VMoGe3As (space group Cm)
functional: r2SCAN+SOC
volume of the unit cell: 357.0 Å³
number of formula units Z: 4

orthorhombic GaAl$_{5}$As$_{6}$ (space group Pmm2)
functional: PET-OMAD-S (machine-learned potential)
volume of the unit cell: 274.5 Å³
number of atoms in the cell: 12

orthorhombic AsTaO$_{4}$ (space group Cmc2$_{1}$)
functional: vdW-DF
volume of the unit cell: 337.8 Å³
number of formula units Z: 4
volume per atom: 14.07 Å³

trigonal Sb$_{2}$AlP$_{3}$ (space group P$\bar{3}$m1)
functional: DFT (LDA)
volume of the unit cell: 116.6 Å³
number of atoms in the cell: 6

V5Co (space group Cmmm)
functional: DFT-r2SCAN
volume of the unit cell: 150.7 Å³
number of atoms in the cell: 12

tetragonal Ba$_{3}$SrSnTeS$_{4}$ (space group P4/nmm)
functional: DFT-r2SCAN
volume of the unit cell: 641.2 Å³
number of atoms in the cell: 20

tetragonal K$_{2}$BaBr$_{6}$ (space group P4/mmm)
functional: DFT-r2SCAN
volume of the unit cell: 310.1 Å³
number of formula units Z: 1
volume per atom: 34.45 Å³

tetragonal KInCl$_{4}$ (space group I4$_{1}$/a)
functional: DFT-PBEsol
volume of the unit cell: 710.6 Å³
number of atoms in the cell: 24

TaWN (space group P3m1)
functional: AM05
volume of the unit cell: 37.86 Å³
number of atoms in the cell: 3

cotunnite-type tin(II) chloride (space group Pnma)
functional: r2SCAN+rVV10
volume of the unit cell: 310.4 Å³
number of atoms in the cell: 12

tetragonal Ti$_{4}$RhAg (space group P4/mmm)
functional: DFT-r2SCAN
volume of the unit cell: 97.44 Å³
number of atoms in the cell: 6
volume per atom: 16.24 Å³

tetragonal GST124 (space group I$\bar{4}$m2)
functional: MACE-MPA-0 (machine-learned potential)
volume of the unit cell: 449.3 Å³
number of formula units Z: 2
volume per atom: 32.09 Å³

monoclinic PmScSiO$_{5}$ (space group C2/c)
functional: DFT-r2SCAN
volume of the unit cell (64 atoms): 785.9 Å³

LiGeP (space group R3m)
functional: DFT-HSE06
volume of the unit cell (hexagonal axes, Z = 3): 169.4 Å³

CsCu2NbSe4 (space group Ama2)
functional: DFT-HSE06
volume of the unit cell: 934.7 Å³
number of formula units Z: 4

trigonal CsAgIn$_{2}$I$_{8}$ (space group P$\bar{3}$)
functional: r2SCAN+rVV10
volume of the unit cell: 501.6 Å³
number of atoms in the cell: 12
volume per atom: 41.80 Å³

orthorhombic TmCoB$_{4}$ (space group Pbam)
functional: DFT-PBE
volume of the unit cell (Z = 4): 222.0 Å³

Mg2CdZnTe4 (space group C2)
functional: DFT-HSE06
volume of the unit cell: 1052 Å³
number of formula units Z: 4

cubic CaGeF$_{6}$ (space group Fm$\bar{3}$m)
functional: DFT (LDA)
volume of the unit cell: 508.3 Å³
number of formula units Z: 4

monoclinic Li$_{2}$CrO$_{3}$ (space group C2/m)
functional: r2SCAN+U
volume of the unit cell: 395.5 Å³
number of formula units Z: 8

trigonal TiCr$_{2}$SiC$_{4}$ (space group P3m1)
functional: WC
volume of the unit cell: 86.79 Å³
number of atoms in the cell: 8

CsRbV2As4 (space group F-43m)
functional: TM
volume of the unit cell: 1150 Å³
number of atoms in the cell: 32

orthorhombic ZrTa$_{2}$NbN$_{4}$ (space group Cmmm)
functional: SevenNet-l3i5 (machine-learned potential)
volume of the unit cell: 178.6 Å³
number of atoms in the cell: 16

triclinic MgTi$_{3}$O$_{4}$ (space group P$\bar{1}$)
functional: r2SCAN+U
volume of the unit cell (Z = 6): 513.6 Å³

BaPbLaPO6 (space group F-43m)
functional: MACE-MPA-0 (machine-learned potential)
volume of the unit cell (Z = 4): 559.9 Å³

SrNbPSe2 (space group P4/mmm)
functional: DFT-r2SCAN
volume of the unit cell (5 atoms): 126.1 Å³

orthorhombic Pb$_{2}$ZnSe$_{3}$ (space group Immm)
functional: PET-OMat-S (machine-learned potential)
volume of the unit cell (Z = 2): 317.2 Å³

Be3HgS2Te2 (space group R3m)
functional: vdW-DF-cx
volume of the unit cell (hexagonal axes, Z = 3): 509.5 Å³
volume per atom: 21.23 Å³

Ba3Pt2Zn2As4 (space group P-3m1)
functional: DFT-r2SCAN
volume of the unit cell: 277.4 Å³
number of formula units Z: 1
volume per atom: 25.22 Å³

ε-bismuth(III) oxide
functional: SevenNet-0 (machine-learned potential)
remark: doubtful: it relaxed to a cell whose proportions differ from the given one's by over 8%
volume of the unit cell: 413.5 Å³
number of formula units Z: 4

LaY2Fe (space group Pnma)
functional: DFT-r2SCAN
volume of the unit cell: 448.5 Å³
number of formula units Z: 4

tetragonal Mg$_{2}$SnSe$_{4}$ (space group I$\bar{4}$2m)
functional: r2SCAN+SOC
volume of the unit cell: 405.8 Å³
number of atoms in the cell: 14